Crystal; Space group; System; Theory; Remark; Result
cubic BSb; -; carriers: both; PBEsol, with HSE06's band energies; -; "μn from full matrix elements, maximum over axes 450 cm² V⁻¹ s⁻¹; product of the electron mobility and the 3/2 power of the relative DOS effective mass 870 cm² V⁻¹ s⁻¹; electron momentum scattering time 85 fs; magnitude of the Seebeck coefficient at an electron concentration of 10¹⁸ cm⁻³ in that model 470 μV/K; acoustic phonon contribution to electron resistivity (to the nearest 5%) 90 %; DOS effective mass m*d of electrons with HSE06 band energies 1.55 m_e"
SnGa₄Mg₅; P4/mmm, #123; -; r2SCAN; -; "plasma frequency 9.07 eV; r.m.s. Fermi speed 13.3 ×10⁵ m/s; product of electrical resistivity ρ and carrier mean free path λ 8.41 ×10⁻¹⁶ Ω m²; minimum plasma frequency 7.79 eV; plasma frequency along the direction where it is highest 9.65 eV; resistivity–mean free path product along the best axis 7.69 ×10⁻¹⁶ Ω m²"
CaAuIn2; Cmcm; dilute Al solute; r2SCAN; it replaces In; "solution enthalpy at the solid solubility limit 0.20 eV; relaxation volume ΔV_rel -6.4 Å³ per solute atom"
NbNiRhPt; I-4m2; -; r2SCAN; -; "nearest-neighbour Nb–Pt distance 2.71 angstrom; nearest-neighbour Nb–Rh distance 2.71 angstrom; nearest-neighbour Ni–Rh distance 2.71 angstrom"
film of Cu₂GeTe₃(010) on GaSb(110); -; -; r2SCAN+rVV10; this method failed a lab check: work of separation; work of separation 1.02 J/m²
monolayer MoSSe (Se side down) on MoSi2(110); -; -; r2SCAN+rVV10; -; "work per unit area to rigidly separate the interface 0.792 J/m²; interlayer spacing at the contact 2.81 angstrom; WF of the contact 4.15 eV; vacuum level shift on adding the 2D layer 0.862 eV"
Li2In5As3Te4; I-4m2; -; r2SCAN+rVV10; -; E_f -0.57 eV per atom
Na4FeO4; P-1; (112) surface, ending in O (out of NaO) over Na, Na (out of NaO) and NaFe, from the bulk band edges; r2SCAN+U; -; surface EA 3.35 eV